Simulation summary

In5SnSb3Te (space group P1), electrons as charge carriers by r2SCAN+SOC (remark: The undoped crystal's own electrons and holes change the coefficient by 10 μV/K or more up to 10¹⁸ per cm³ at 600 K and up to 10¹⁹ at 900 K, and the second set's often at heavier doping and lower temperature too. Those values hang on the gap, and on giving electrons and holes the same relaxation time. r2SCAN usually makes a gap too narrow. HSE06 gives these bands a gap of 0.12 eV) => Seebeck coefficient S at T = 600 K and doping concentration 1e+18 cm⁻³ -74 uV/K, Seebeck coefficient S at T = 600 K and doping concentration 1e+19 cm⁻³ -76 uV/K
ScGaS3 (space group Pnma), electrons by HSE06+SOC => Seebeck coefficient S at T = 600 K and doping concentration 1e+18 cm⁻³ -720 uV/K, Seebeck coefficient S at T = 600 K and doping concentration 1e+19 cm⁻³ -522 uV/K, Seebeck coefficient S at T = 600 K and doping concentration 1e+20 cm⁻³ -325 uV/K, Seebeck coefficient S at T = 600 K and doping concentration 1e+21 cm⁻³ -139 uV/K
La2AlN3 (space group C2/c), p-type carriers by r2SCAN+SOC => Seebeck coefficient S at T = 600 K and doping concentration 1e+18 cm⁻³ 732 uV/K, Seebeck coefficient S at T = 600 K and doping concentration 1e+19 cm⁻³ 534 uV/K, Seebeck coefficient S at T = 600 K and doping concentration 1e+20 cm⁻³ 338 uV/K, Seebeck coefficient S at T = 600 K and doping concentration 1e+21 cm⁻³ 158 uV/K